Computed values

S in P3121; PBE+D3(BJ); unit cell volume (3 atoms): 71.52 Å³
Mo2CrNbN4 in P-3m1; r2SCAN meta-GGA; unit cell volume (Z = 1): 77.92 Å³
cubic LaGaO3; GGA-PBE; volume of the unit cell (5 atoms): 59.80 Å³
L10 PtZn; PET-MAD-S 1.6 (machine-learned potential); cell volume: 28.32 Å³; number of atoms in the cell: 2
LaAuO3 in Ama2; optB88-vdW; conventional cell volume (20 atoms): 310.0 Å³
rutile VO2; GGA-PBEsol; unit cell volume: 57.76 Å³; number of atoms in the cell: 6
Na2C3O7 in P21; r2SCAN meta-GGA; volume of the conventional unit cell: 335.8 Å³; number of formula units Z: 2
Ag4Cl2IBr in I-4; GFN1-xTB (tight binding); conventional cell volume (16 atoms): 491.1 Å³